{"compound": "Na2KPO3S", "space_group": "Cm, no. 8", "method": "HSE06", "calculated band gap [eV]": 5.41}